Computed values

Compound  Theory  Remark  Result
crystalline Nb3Hf/ZrO2 interface, with 7 interfacial O atoms per nm²  r2SCAN with HSE06 band edges  a learned potential made the glass; doubtful  p-SBH 4.234 eV
TlCl(110) (Pm-3m) contacted by Nb(110) (Im-3m)  r2SCAN+rVV10 with HSE06 band edges  this method failed a lab check: a barrier's change between two metals on one substrate  p-SBH 1.89 eV
largely disordered HfY/HfO2 interface, with 7 interfacial O atoms per nm²  r2SCAN with HSE06 band edges  a learned potential made the glass; doubtful  p-SBH 4.627 eV
Pd3Lu/SiO2 interface  r2SCAN with HSE06 band edges  a learned potential made the glass; doubtful  p-SBH 5.09 eV
amorphous Hf0.6Ta0.4O2.2 on GaN  r2SCAN with hybrid band edges  a learned potential made the glass  hole injection barrier 1.181 eV
ML BiOI in contact with RhTe2  r2SCAN+rVV10 with HSE06 band edges  this method failed a lab check: a barrier's change between two contacts, against spectra  p-SBH 1.85 eV
crystalline Nb3MoN4/ZrO2 interface, with 7 interfacial O atoms per nm²  r2SCAN with HSE06 band edges  a learned potential made the glass; doubtful  p-SBH 2.853 eV
largely disordered Mg3V/Al2O3 interface, with 7 interfacial O atoms per nm²  r2SCAN with HSE06 band edges  a learned potential made the glass; doubtful  p-SBH 5.096 eV
Zr0.9Ta0.1O2.05 on top of GaN  r2SCAN with hybrid band edges  a learned potential made the glass  hole injection barrier 1.016 eV
Cmcm ZrSi2(021) on R-3m TlBiS2(0001)  r2SCAN+rVV10 with HSE06 band edges  this method failed a lab check: a barrier's change between two metals on one substrate  p-SBH 0.35 eV
amorphous Zr0.8Si0.2O2 on 4H-SiC  r2SCAN with hybrid band edges  a learned potential made the glass  hole injection barrier 2.142 eV
amorphous Hf0.6Tb0.4O1.8 on 4H-SiC  r2SCAN with hybrid band edges  a learned potential made the glass; 4f levels left out  hole injection barrier 2.29 eV
Pd3Hf/SiO2 interface  r2SCAN with HSE06 band edges  a learned potential made the glass; doubtful  p-SBH 5.091 eV
crystalline NbAlC2/HfO2 interface, with 2 interfacial O atoms per nm²  r2SCAN with HSE06 band edges  a learned potential made the glass; doubtful  p-SBH 4.299 eV
AlAs(110) (F-43m) contacted by TaN(10-10) (P-62m)  r2SCAN+rVV10 with HSE06 band edges  this method failed a lab check: a barrier's change between two metals on one substrate  p-SBH 1.11 eV
W3Bi/Al2O3 interface  r2SCAN with HSE06 band edges  a learned potential made the glass; doubtful  p-SBH 4.23 eV